| compound | space group | theory | result |
|---|---|---|---|
| PdAu5InSb | Amm2, no. 38 | PBEsol | unit cell volume (Z = 2) 287.0 Å³ |
| HfZrRuN3 | P2_1/m, no. 11 | PBE | unit cell volume 137.5 Å³; number of atoms in the cell 12 |
| BiSbS3 | Pnma, no. 62 | r²SCAN+rVV10 | unit cell volume (20 atoms) 495.8 Å³; volume per atom 24.79 Å³ |
| CdSTe4 | Pmn2_1, no. 31 | PBE | unit cell volume (Z = 2) 407.0 Å³ |